Simulation summary

CuRh₂Ge (Fm3̄m) by PET-OMAD-S (machine-learned potential) -> lowest optical-branch frequency at the BZ center (negative for an imaginary mode) 176.9 cm⁻¹, mean linear thermal expansivity at 300 K 11.27 ppm/K, macroscopic Grüneisen parameter at 300 K 2.313, C_p at 300 K 96.28 J/(mol K), entropy at 298.15 K 130.16 J/(mol K)